* cubic MgNi2Sb (space group Fm-3m, cubic): r2SCAN+rVV10 conventional cell volume 225.9 Å³, number of formula units Z 4
* tetragonal Pt5InSi (space group P4/mmm, tetragonal): r2SCAN volume of the conventional unit cell (7 atoms) 111.2 Å³
* cubic WCo4Cu (space group F-43m, cubic): EAM (force field) unit cell volume 296.0 Å³, number of atoms in the cell 24
* tetragonal BaSr2Ca3 (space group P4/mmm, tetragonal): PBEsol unit cell volume (Z = 1) 281.5 Å³, volume per atom 46.91 Å³
* rocksalt calcium selenide (space group Fm-3m, cubic): PBEsol unit cell volume 202.0 Å³, number of formula units Z 4, volume per atom 25.25 Å³
* hexagonal TbNiAs (space group P63/mmc, hexagonal): PBE volume of the unit cell 111.1 Å³, number of atoms in the cell 6, volume per atom 18.51 Å³
* triclinic CuNbI6 (space group P1, triclinic): r2SCAN+rVV10 unit cell volume (8 atoms) 279.9 Å³
* orthorhombic Os3As2P4 (space group Pnnm, orthorhombic): r2SCAN unit cell volume (Z = 2) 279.5 Å³
* rhombohedral CdZnAsI (space group R3m, rhombohedral): PET-MAD-S 1.6 (machine-learned potential) cell volume (hexagonal axes, Z = 3) 370.7 Å³
* tetragonal MoIrCo6 (space group P4/mmm, tetragonal): OFR2 unit-cell volume 89.79 Å³, number of atoms in the cell 8
* Ni6BSi2 (space group P-62m): r2SCAN+rVV10 volume of the unit cell 89.26 Å³, number of formula units Z 1
* hexagonal MnNi5 (space group P-62m, hexagonal): MEAM (force field) unit-cell volume (Z = 1) 67.24 Å³
* orthorhombic Rb3Ti3O(PO4)3(P2O7) (space group Pca21, orthorhombic): revPBE cell volume (124 atoms) 1840 Å³
* Na2Au2SeS5 (space group C2): OFR2 unit cell volume 462.9 Å³, number of formula units Z 2
* BaSrHf2O6 (space group Imm2): PBEsol unit-cell volume 277.2 Å³, number of atoms in the cell 20
* hexagonal LiCoO2 (lithium cobalt oxide) (space group P63mc, hexagonal): PBE unit cell volume (Z = 2) 66.15 Å³, volume per atom 8.268 Å³
* orthorhombic BaMg2S3 (space group Immm, orthorhombic): r2SCAN unit cell volume (12 atoms) 278.9 Å³
* SnPtS3Te (space group P3m1): r2SCAN+rVV10 volume of the conventional unit cell 137.8 Å³, number of atoms in the cell 6
* orthorhombic MoOsB4 (space group Pmma, orthorhombic): r2SCAN unit cell volume 109.9 Å³, number of atoms in the cell 12
* monoclinic HgPbSn2Te4 (space group P2/m, monoclinic): PBEsol cell volume V 244.7 Å³, number of atoms in the cell 8
* orthorhombic GeSi3C4 (space group Amm2, orthorhombic): GFN1-xTB (tight binding) unit-cell volume 184.2 Å³, number of formula units Z 2, volume per atom 11.51 Å³
* monoclinic PbCo7B16O32 (space group C2, monoclinic): r2SCAN+U cell volume V (112 atoms) 929.6 Å³
* orthorhombic MnTa3B4 (space group Pmm2, orthorhombic): PBEsol unit cell volume (Z = 1) 83.81 Å³
* WPt2 (space group Immm): SevenNet-0 (machine-learned potential) volume of the conventional unit cell 93.51 Å³, number of atoms in the cell 6